Simulation summary

| formula | space group | case | method | electronic heat capacity coefficient γ [mJ/(mol K²)] |
|---|---|---|---|---|
| Ru₂YP₂ | I4/mmm | - | PBEsol+DMFT | 4.955 |
| FeSc₆Se₂(101̄0) surface | P6̄2m | 6.3-Å-thick slab | PBEsol+DMFT | 27.603 |
| RhIr₂Cr | P4/mmm | - | PBEsol+DMFT | 21.336 |
| W₂NiCoSb₄ | P3̄m1 | - | PBEsol+DMFT | 10.352 |